First-principles data

Co2CrBr6 (Pnnm, orthorhombic)
functional: a learned potential, harmonic, at constant volume, on a structure that the potential relaxed and DFT didn't
harmonic heat capacity at 298 K by a learned potential: 216.0 J/(mol K)

FeAsO4 (ferric arsenate) (I4_1md, tetragonal)
functional: a learned potential, harmonic, at constant volume, on a structure that the potential relaxed and DFT didn't
harmonic heat capacity at 298 K by a learned potential: 104.4 J/(mol K)
measured: FeAsO4 (phase not stated): heat capacity = 117.05 J/(mol K) (298 K)

SrTlSn (P6_3mc, hexagonal)
functional: a learned potential, harmonic, at constant volume, on a structure that the potential relaxed and DFT didn't
harmonic heat capacity at 298 K by a learned potential: 73.5 J/(mol K)

GdPdAs (R3m, rhombohedral)
functional: PET-OMat, harmonic, at constant volume, on a structure that the potential relaxed and DFT didn't
harmonic heat capacity at 298 K by a learned potential: 72.6 J/(mol K)

CaAl (Pm-3m, cubic)
functional: a learned potential, harmonic, at constant volume, on a structure that the potential relaxed and DFT didn't
harmonic heat capacity at 298 K by a learned potential: 47.0 J/(mol K)

NaSb (P2_1/c, monoclinic), element: Na
functional: a learned potential, harmonic, at constant volume, on a structure that the potential relaxed and DFT didn't
harmonic heat capacity at 298 K by a learned potential: 48.4 J/(mol K)

LaP3O9 (lanthanum metaphosphate) (P2_1/c, monoclinic)
functional: a learned potential, harmonic, at constant volume, on a structure that the potential relaxed and DFT didn't
harmonic heat capacity at 298 K by a learned potential: 203 J/(mol K)

Sc2WO6 (P2_12_12_1, orthorhombic)
functional: a learned potential, harmonic, at constant volume, on a structure that the potential relaxed and DFT didn't
harmonic heat capacity at 298 K by a learned potential: 164.7 J/(mol K)

Sr2Sb2O2S3 (C2, monoclinic)
functional: a learned potential, harmonic, at constant volume, on a structure that the potential relaxed and DFT didn't
harmonic heat capacity at 298 K by a learned potential: 200.7 J/(mol K)

KAgSe (P2_13, cubic), element: K
functional: a learned potential, harmonic, at constant volume, on a structure that the potential relaxed and DFT didn't
harmonic heat capacity at 298 K by a learned potential: 72.9 J/(mol K)

LiCuIn2O4 (P-3m1, trigonal), element: Li
functional: a learned potential, harmonic, at constant volume, on a structure that the potential relaxed and DFT didn't
harmonic heat capacity at 298 K by a learned potential: 160.0 J/(mol K)

Li2NiSi (F-43m, cubic), element: Si
functional: a learned potential, harmonic, at constant volume, on a structure that the potential relaxed and DFT didn't
harmonic heat capacity at 298 K by a learned potential: 81.6 J/(mol K)